At the r2SCAN+rVV10 level, NaCaHoBr6 in P-31c shows an electron effective mass of 1.50 electron masses.

According to GLLB-SC, zinc-blende BN has an electron effective mass of 0.39 electron masses.

At the r2SCAN+rVV10 level, triclinic C₁₄H₁₃Ag₂NO₅P₂ in P-1 shows an electron effective mass of 2.80 electron masses.

According to rev-vdW-DF2, monoclinic ZrHf₃SSe₇ in Cm (remark: doubtful: the gap is so narrow that the bands may be inverted) has an electron effective mass of 0.44 electron masses.

According to DFT (r2SCAN), CaUO4 in R-3m has an electron effective mass of 4.10 electron masses.

According to DFT (r2SCAN), Li7MnN4 in P42/nmc has an electron effective mass of 2.00 electron masses.

At the vdW-DF level, monoclinic AsS₂ in C2/m shows an electron effective mass of 0.56 electron masses.

At the r2SCAN+rVV10 level, ScTaS4 in C2/m shows an electron effective mass of 0.37 electron masses.

At the hybrid DFT (HSE06) level, monoclinic Ba₄ZnCuO₆ in C2/m (remark: doubtful) shows an electron effective mass of 0.62 electron masses.

According to DFT (r2SCAN), tetragonal KLa₂PtO₅ in P4/mbm has an electron effective mass of 8.70 electron masses.

At the r2SCAN+U level, SrNiIrO6 in P312 shows an electron effective mass of 22.00 electron masses.

According to DFT (r2SCAN), K4Ge2O[B4O8(OH)]2 in C2/c has an electron effective mass of 0.79 electron masses.